ZnCrF6 (space group R-3) by MACE-MPA-0 (machine-learned potential) (remark: without LO-TO splitting) -> highest-frequency Γ mode without LO–TO splitting 567 cm^-1
CuTlO2 (space group R-3m) by HSE -> cell volume per atom 15.1 Å3/atom
CoGe8Pd2Pt (space group C2, no. 5) by r²SCAN -> theoretical density 8.773 g/cc, nearest-neighbor distance averaged over all atoms 2.514 angstrom, cell length a 5.907 angstrom, unit cell dimension b 11.43 angstrom, unit cell dimension c 5.878 angstrom, β (conventional cell) 90.09 degrees
anilite Cu7S4 by r²SCAN (remark: metallic, and in good metals electrons carry most of the heat) -> average sound velocity vm 1.96 km/s, longitudinal sound velocity along the fastest direction 4.90 km/s, slowest speed of sound in any crystal direction 1.19 km/s, acoustic impedance Z (polycrystal) 25.5 MRayl, minimum lattice thermal conductivity at 300 K (Cahill model) 0.67 W/(m·K)
BrCsF4 (space group Immm, no. 71) by r²SCAN -> specific heat at constant volume at 298 K 0.463 kJ/(kg K)
As7Ga6In (space group R3m, no. 160), constrained to the InGa6P7 lattice by r²SCAN -> nearest-neighbor distance averaged over all atoms 2.372 angstrom, mean bond length between the As site and its 4 nearest neighbours 2.390 angstrom
Br6NaNpPb (space group P-31c, no. 163) by r2SCAN+rVV10 shifted to the HSE06 gap -> direct absorption onset at α = 1 μm⁻¹ 4.66 eV, calculated offset of the absorption onset above the band gap 1.06 eV, direct absorption onset at α = 10 μm⁻¹ 4.92 eV, α at 589 nm (direct transitions only) 0.00 per μm, ideal solar cell efficiency η (thickness L = 0.5 μm, direct absorption) 0.1 %
Ag4AuPd5 (space group P4/mmm, no. 123) by r²SCAN -> density of states at the Fermi energy including spin-orbit interaction 0.40 per eV per atom
Pt4Th3 (space group R-3, no. 148) by r²SCAN -> density of states at the Fermi energy including spin-orbit interaction 0.59 per eV per atom
C3ScZr2 (space group Immm, no. 71), spin-orbit: if heavy by r²SCAN -> minimum over directions of the phonon-limited resistivity ρ at 300 K (r2SCAN, with SOC correction if any) 8.31 μΩ-cm, r2SCAN electrical resistivity anisotropy ratio (max/min, including any SOC correction) 1.44, electrical resistivity due to phonon scattering at 77 K in the Ziman approximation, using r2SCAN with any correction for spin-orbit interaction 0.39 μΩ-cm, phonon-limited temperature coefficient of resistivity α (300 K) 0.513 % per K, Drude momentum relaxation time of electrons at 300 K in r2SCAN, with any spin-orbit coupling correction included 18.7 fs, plasma frequency (r2SCAN, with any SOC correction) 5.14 eV
GdO6Pb2Ta (space group C2/m, no. 12) by r2SCAN shifted to the HSE06 gap -> nb(589 nm) 2.42, refractive index (589 nm, 16° from c) 2.43, principal refractive index at 589 nm (19° from a) 2.49
Al2Ga6Mg (space group C2/c, no. 15) by r²SCAN -> Vzz(Mg) -0.50 ×10²¹ V/m², (Vxx − Vyy)/Vzz at the Mg site 0.74, magnitude of the Mg quadrupole coupling constant 2.42 MHz, highest Mg NQR frequency 0.667 MHz, Vzz(Al) -2.21 ×10²¹ V/m², (Vxx − Vyy)/Vzz at the Al site 0.43
O8Si2SnZn3 (space group C2/m, no. 12) by PBEsol+U (remark: doubtful) -> direction-averaged hole mass mh (harmonic mean) 4.789 m_e
CoGeSc (space group Pnma, no. 62) by r²SCAN -> bulk modulus 116 GPa
(100) InPd2Ti2 surface (space group P4/mbm, no. 127) by r²SCAN -> surface energy per unit area 1.69 J/m2
Ta5Mo4Cr (space group P4/mmm) by r²SCAN -> σ_abs/V for a small spherical nanoparticle in water at λ = 400–700 nm 13 μm²/μm³, σ_abs/V for a small spherical nanoparticle in water at λ = 700–1350 nm 4.7 μm²/μm³
C19H17ClO (space group P21, no. 4) by r2SCAN+rVV10 -> Vzz(O) 17.2 ×10²¹ V/m², (Vxx − Vyy)/Vzz at the O site 0.71, magnitude of the O quadrupole coupling constant 10.7 MHz, highest O NQR frequency 2.96 MHz, Vzz(Cl) 34.6 ×10²¹ V/m², (Vxx − Vyy)/Vzz at the Cl site 0.15
BeSiTe4Tl2 (space group I-42m, no. 121) by GGA-PBEsol -> bulk modulus 30 GPa
GaMgN3Zn2 (space group Cm, no. 8) by r²SCAN -> shear modulus 77 GPa, Young modulus 198 GPa
N2SSbSc4 (space group P-6m2, no. 187), 121Sb Mössbauer parameters by r²SCAN -> chemical isomer shift of antimony with respect to InSb -0.27 mm/s, e²qQ for Sb 12.74 mm/s, Vzz(Sb) -29.0 ×10²¹ V/m², (Vxx − Vyy)/Vzz at the Sb site 0.00
Mg2S3Ta (space group P-3m1, no. 164) by r²SCAN -> ΔEf -1.16 eV per atom
γ-KNO3(11-20) on top of cubic lead telluride (100) by r2SCAN+rVV10 -> separation work 0.269 J/m2, shortest interatomic distance across the interface 2.72 angstrom, potential step due to the interface dipole -0.411 eV
BiCsSn (space group C2221, no. 20) by r²SCAN -> cell volume per atom 43.6 Å3/atom
Mg2TeS (space group R3m), at 300 K by r2SCAN+rVV10 -> lattice contribution to the thermal conductivity 11 W/(m·K), lattice thermal conductivity κl in the absence of isotopic disorder 12 W/(m·K), lattice thermal conductivity κL for 100 nm grains 6.7 W/(m·K), lattice thermal diffusivity αL 8.4 mm²/s, CV/V 1.37 MJ/(m³ K), heat-capacity-weighted mean anharmonic linewidth relative to frequency (%) 0.91